First-principles data

At the r²SCAN level, Au₃Pt₂Sr₈ (space group Cmmm) shows a CIE L* of 80, a CIELAB red-green coordinate a* of 1, a CIE 1976 b* coordinate of 18 and a metric chroma C*_ab of 18.
According to r²SCAN, ZnPtHf (space group P6̄2m) has a CIE L* of 78, a CIELAB red-green coordinate a* of -4, a CIE 1976 b* coordinate of 0.00 and a metric chroma C*_ab of 4.
At the r²SCAN level, VTaGeC (space group P6̄m2) shows a CIE L* of 76, a CIELAB red-green coordinate a* of 0.00, a CIE 1976 b* coordinate of -1 and a metric chroma C*_ab of 1.
According to r²SCAN, Sn₂AlPd₉ (space group P4/mmm) has a CIE L* of 85, a CIELAB red-green coordinate a* of -1, a CIE 1976 b* coordinate of 2 and a metric chroma C*_ab of 3.